Compound, Symmetry, Functional, Result
Y5Ru2Rh, "I4/mcm, #140", r²SCAN, Im ε_inter at ħω = 0.5 eV 78; Im ε_inter at ħω = 0.75 eV 54; Im ε_inter at ħω = 1 eV 34; Im ε_inter at ħω = 1.25 eV 30; Im ε_inter at ħω = 1.5 eV 28; Im ε_inter at ħω = 2 eV 22
YScAg, "I4mm, #107", r²SCAN, Im ε_inter at ħω = 3 eV 6.4; Im ε_inter at ħω = 5 eV 3.9